Within r²SCAN+rVV10 with HSE06 band edges, a mercury-site vacancy in Hg₃BeTe₄ (I4̄2m) (2a site at x = 0, y = 0, z = 0, growth conditions giving the lowest defect formation energy) is found to have a defect formation enthalpy with the Fermi energy at midgap of 0.60 eV.

Scandium-site magnesium in ScPSe₃S (P1̄) (at the chemical potential limit most favorable to the defect) was studied in r²SCAN+rVV10 with HSE06 band edges (remark: further charges may be stable), where its defect formation enthalpy with the Fermi energy at midgap equals 0.96 eV.

Within r²SCAN with HSE06 band edges, a sulfur antisite on the indium site in Bi₃In₅S₁₂ (C2/m) (2a site at x = 0, y = 0, z = 0, growth conditions giving the lowest defect formation energy) is found to have a defect formation enthalpy with the Fermi energy at midgap of 1.25 eV.

C on N's site in Sr3P6O6N8 (P-3) (site 2d at 1/3 2/3 0.58, in equilibrium with the phases into which the crystal would decompose) was studied in r²SCAN with HSE06 band edges (remark: further charges may be stable), where its defect formation enthalpy with the Fermi energy at midgap equals 0.43 eV.

Hydrogen in an interstitial position in BaTe₃ (P4̄2₁m) (at the chemical potential limit most favorable to the defect) was studied in r²SCAN+rVV10 with HSE06 band edges (remark: further charges may be stable), where its defect formation enthalpy with the Fermi energy at midgap equals 1.65 eV.

Selenium-site nitrogen in Cu₂CdGeTe₂Se₂ (Fmm2) (at the chemical potential limit most favorable to the defect) was studied in r²SCAN+rVV10 with HSE06 band edges, where its defect formation enthalpy with the Fermi energy at midgap equals 2.63 eV.

Within r²SCAN+rVV10 with HSE06 band edges, tungsten-site nickel in WMoSe₄ (P6̄m2) (at the chemical potential limit most favorable to the defect) (remark: further charges may be stable) is found to have a defect formation enthalpy with the Fermi energy at midgap of 2.41 eV.

Within r²SCAN with HSE06 band edges, yttrium-site erbium in Y₆WO₁₂ (R3̄) (at the chemical potential limit most favorable to the defect) (remark: further charges may be stable) is found to have a defect formation enthalpy with the Fermi energy at midgap of 0.10 eV.

Within r²SCAN with HSE06 band edges, barium-site potassium in BaCuScS₃ (Cmcm) (at the chemical potential limit most favorable to the defect) is found to have a defect formation enthalpy with the Fermi energy at midgap of -0.51 eV.

Titanium-site tantalum in KTP-type RbTiO(PO₄) (4a site at x = 0.13, y = 0.5, z = 0.57, growth conditions giving the lowest defect formation energy) was studied in r²SCAN with HSE06 band edges (remark: further charges may be stable; Its formation energy is below zero at every Fermi level, so either the crystal takes up this defect in bulk, or a competing phase that would limit it isn't listed), where its defect formation enthalpy with the Fermi energy at midgap equals -1.68 eV.

S on Si's site in Ag2HgSiS4 (I-42m) (in the growth that favours it most) was studied in r²SCAN with HSE06 band edges, where its defect formation enthalpy with the Fermi energy at midgap equals 2.24 eV.

Within r²SCAN with HSE06 band edges, ruthenium in an interstitial position in B-Ta₂O₅ (at the chemical potential limit most favorable to the defect) (remark: further charges may be stable) is found to have a defect formation enthalpy with the Fermi energy at midgap of 0.46 eV.

Within r²SCAN with HSE06 band edges, Ca on Sn's site in CaSnO3 (R-3) (in the growth that favours it most) (remark: further charges may be stable) is found to have a defect formation enthalpy with the Fermi energy at midgap of 2.80 eV.

Within r²SCAN with HSE06 band edges, aluminum-site manganese in Al₂SiO₅ (Pnnm) (Wyckoff position 4e (0, 0, 0.24), at the chemical potential limit most favorable to the defect) is found to have a defect formation enthalpy with the Fermi energy at midgap of 0.10 eV.

Within r²SCAN with HSE06 band edges, Al on Si's site in La3AgSiS7 (P63) (in the growth that favours it most) is found to have a defect formation enthalpy with the Fermi energy at midgap of -0.22 eV.

Cadmium-site indium in HgCd₂Se₃ (Cc) (4a site at x = 0.5, y = 0.08, z = 0.5, growth conditions giving the lowest defect formation energy) was studied in r²SCAN+rVV10 with HSE06 band edges, where its defect formation enthalpy with the Fermi energy at midgap equals -0.48 eV.

Hydrogen in an interstitial position in β-CdP₂ (at the chemical potential limit most favorable to the defect) was studied in r²SCAN with HSE06 band edges, where its defect formation enthalpy with the Fermi energy at midgap equals 1.48 eV.

Hydrogen in an interstitial position in WMoO₆ (Amm2) (at the chemical potential limit most favorable to the defect) was studied in r²SCAN with HSE06 band edges, where its defect formation enthalpy with the Fermi energy at midgap equals -0.60 eV.

Within r²SCAN with HSE06 band edges, interstitial H in SrTiO3 (R-3c) (in the growth that favours it most) (remark: By its imaginary polar vibration the perfect crystal would distort at 0 K, and these numbers are for the undistorted form) is found to have a defect formation enthalpy with the Fermi energy at midgap of 0.48 eV.

Within r²SCAN with HSE06 band edges, V vacancy in CaBi6V4O20 (P-1) (site 2i at 0.06 0.27 0.76, in the growth that favours it most) is found to have a defect formation enthalpy with the Fermi energy at midgap of 3.47 eV.

A calcium-site vacancy in baghdadite (Ca₃ZrSi₂O₉) (Wyckoff position 4e (0.36, 0.08, 0.39), at the chemical potential limit most favorable to the defect) was studied in r²SCAN with HSE06 band edges, where its defect formation enthalpy with the Fermi energy at midgap equals 0.62 eV.

Within r²SCAN with HSE06 band edges, germanium-site antimony in Ca₂Ge₇O₁₆ (P4̄b2) (Wyckoff 8i, x = 0.07, y = 0.19, z = 0.49, growth conditions giving the defect its lowest formation energy) (remark: further charges may be stable) is found to have a defect formation enthalpy with the Fermi energy at midgap of 0.31 eV.

Sc vacancy in Rb2TbScTe4 (P2/m) (in the growth that favours it most) was studied in r²SCAN+rVV10 with HSE06 band edges (remark: further charges may be stable), where its defect formation enthalpy with the Fermi energy at midgap equals 1.78 eV.

Within r²SCAN with HSE06 band edges, phosphorus-site carbon in HgPbP₁₄ (Pnma) (4c site (0.09, 0.25, 0.39), most favorable growth conditions for this defect) (remark: further charges may be stable) is found to have a defect formation enthalpy with the Fermi energy at midgap of 1.71 eV.

Within r²SCAN with HSE06 band edges, arsenic-site oxygen in Ti₂Ru₃As₂ (R3m) (3a site at x = 0, y = 0, z = 0.25, growth conditions giving the lowest defect formation energy) (remark: further charges may be stable) is found to have a defect formation enthalpy with the Fermi energy at midgap of 3.79 eV.

Within r²SCAN+rVV10 with HSE06 band edges, chlorine-site fluorine in C₃H₄BN₂Cl₃ (P1̄) (Wyckoff 2i, x = 0.29, y = 0.65, z = 0.2, at equilibrium with the decomposition phases) is found to have a defect formation enthalpy with the Fermi energy at midgap of 0.17 eV.

Oxygen-site chlorine in Mg₂(BO₃)F (Pnma) (4c site (0.03, 0.25, 0.86), most favorable growth conditions for this defect) was studied in r²SCAN with HSE06 band edges, where its defect formation enthalpy with the Fermi energy at midgap equals 2.13 eV.

Mg on Sr's site in SrMg2S3 (P-3m1) (in the growth that favours it most) was studied in r²SCAN with HSE06 band edges, where its defect formation enthalpy with the Fermi energy at midgap equals -0.01 eV.

Bismuth-site lead in Ba₂BiInS₅ (Cmc2₁) (at the chemical potential limit most favorable to the defect) was studied in r²SCAN+rVV10 with HSE06 band edges, where its defect formation enthalpy with the Fermi energy at midgap equals 0.04 eV.

Within r²SCAN with HSE06 band edges, oxygen-site fluorine in Ag₂Ta₄O₁₁ (R3̄c) (36f site at (0.03, 0.28, 0.53), in equilibrium with the host's decomposition products) (remark: further charges may be stable) is found to have a defect formation enthalpy with the Fermi energy at midgap of 0.54 eV.

Oxygen-site fluorine in Sn₃GeO₈ (Immm) (8m site (0.27, 0, 0.19), most favorable growth conditions for the defect) was studied in r²SCAN with HSE06 band edges, where its defect formation enthalpy with the Fermi energy at midgap equals -1.03 eV.

Dy vacancy in KDyS2 (R-3m) (in the growth that favours it most) was studied in r²SCAN+rVV10 with HSE06 band edges (remark: further charges may be stable), where its defect formation enthalpy with the Fermi energy at midgap equals 2.64 eV.